Within r2SCAN with spin–orbit coupling, negative charge carriers (e⁻) in HfPdSi [Pnma] (remark: The undoped crystal's own electrons and holes change the coefficient by 10 μV/K or more up to 10²⁰ per cm³ at 300 K, up to 10²⁰ at 600 K and up to 10²¹ at 900 K, and the second set's often at heavier doping and lower temperature too. Those values hang on the overlap, and on giving electrons and holes the same relaxation time. HSE06 gives these bands no gap) is found to have a maximum PF/τ at 300 K of 7.5 ×10¹⁰ W/(m K² s), a maximum PF/τ at 600 K of 24 ×10¹⁰ W/(m K² s) and a maximum PF/τ at 900 K of 32 ×10¹⁰ W/(m K² s).

Within HSE06+D3, TiAs2S6 [R3] (-1.5% biaxial strain parallel to (0001)) is found to have an out-of-plane strain ε⊥ for the (0001) orientation of 0.187 %.

Sc vacancy in Sc2S3 [Fddd] (site 16g at 0.12 0.12 0.38) was studied in HSE06 hybrid DFT, where its (-1/+1) level relative to the valence band maximum equals 0.88 eV, its (-1/+1) level's depth below the conduction band minimum equals 1.11 eV, its (-3/-1) level relative to the valence band maximum equals 1.12 eV and its (-3/-1) level's depth below the conduction band minimum equals 0.88 eV.

non-crystalline GeAsSbTe (atomic ratio Ge:As:Sb:Te = 10:15:10:65) was studied in a learned potential, where its ρ equals 5.547 g/cc, its atom density equals 29.402 atoms/nm³ and its mean coordination number ⟨r⟩ equals 2.734.